1. Ag3Au4Mg [No. 139]: DFT (r2SCAN) nearest neighbours (Ag–Au) 2.87 Å, nearest neighbours (Mg–Au) 2.87 Å, nearest neighbours (Ag–Ag) 2.91 Å
2. As2BiLa4Te [No. 10], neutral Bi-on-Te antisite, 32-site supercell, all Δμ = 0 relative to the elemental phases: DFT-PBEsol defect formation energy 1.4 eV